Simulation summary

LaNi2ZnSi (No. 107)
functional: DFT (PBE)
conventional cell volume (10 atoms): 171.3 Å³
volume per atom: 17.13 Å³